First-principles data

compound	symmetry	method	result
Al5TaTi4	No. 123	DFT-PBEsol	volume of the conventional unit cell (Z = 1) 158.9 Å³
AuAgO2	No. 12	r2SCAN+rVV10	unit cell volume 111.8 Å³; number of formula units Z 2; volume per atom 13.97 Å³
SnGe4Se5	No. 8	DFT-PBEsol	volume of the conventional unit cell 456.3 Å³; number of formula units Z 2; volume per atom 22.82 Å³
LiSr4B3N6	Im-3m	SOGGA11-X	unit cell volume 419.6 Å³; number of atoms in the cell 28; volume per atom 14.98 Å³
Y2BaO2	No. 139	DFT-PBEsol	volume of the conventional unit cell (Z = 2) 279.2 Å³; volume per atom 27.92 Å³
Ga2NAs	No. 156	DFT-PBE	unit-cell volume (4 atoms) 69.40 Å³
Cs3IBr2	No. 187	PBEsol+D3(BJ)	unit cell volume (Z = 1) 277.2 Å³; volume per atom 46.21 Å³
NbTiS4	No. 10	DFT-r2SCAN	unit cell volume 121.5 Å³; number of atoms in the cell 6
ZnPtIrTa	No. 119	optB86b-vdW	unit cell volume (Z = 2) 120.7 Å³
Bi2SnCd	No. 122	DFT (LDA)	volume of the conventional unit cell 576.0 Å³; number of atoms in the cell 16
Cu2Mo	No. 191	DFT-HSE06	volume of the unit cell (Z = 1) 38.72 Å³; volume per atom 12.91 Å³
Cd2Mg2SeTe3	P3m1	DFT (LDA)	conventional cell volume (8 atoms) 246.4 Å³